crystal & space group & functional & result \\
\hline
Hg$_{2}$Zn$_{3}$S$_{3}$Se$_{2}$ & R3m, no. 160 & PET-MAD-S 1.6 (machine-learned potential) & cell volume (hexagonal axes) 698.8 Å³; number of formula units Z 3; volume per atom 23.29 Å³ \\
Ba$_{2}$LaNbO$_{6}$ & C2/m, no. 12 & DFT-HSE06 & cell volume 320.3 Å³; number of formula units Z 2 \\
Li$_{5}$CSe$_{2}$ & C2/m, no. 12 & DFT-PBEsol & cell volume 510.1 Å³; number of atoms in the cell 32 \\
NbSiB & Pmmm & DFT-r2SCAN & cell volume (Z = 4) 141.1 Å³ \\
Mn & R-3m & MS-B86bl & cell volume (hexagonal axes, 9 atoms) 93.37 Å³ \\
rock-salt VN & Fm-3m & PET-OMat-S (machine-learned potential) & cell volume 70.22 Å³; number of formula units Z 4 \\
orthorhombic silver sulfate & - & DFT-r2SCAN & cell volume (56 atoms) 765.0 Å³ \\
indium phosphide & - & DFT-PBE & cell volume (8 atoms) 210.3 Å³ \\
P2O2S & P-3m1 & DFT-r2SCAN & cell volume (5 atoms) 78.77 Å³ \\
BiCuW2O8 & C2/c & DFT-r2SCAN & cell volume 663.8 Å³; number of formula units Z 4 \\
SmFeO3 & R3c & DFT-HSE06 & cell volume (hexagonal axes) 351.3 Å³; number of atoms in the cell 30 \\
chromium diarsenide & P6$_{3}$/mmc, no. 194 & PET-OMat-S (machine-learned potential) & cell volume 105.7 Å³; number of atoms in the cell 6 \\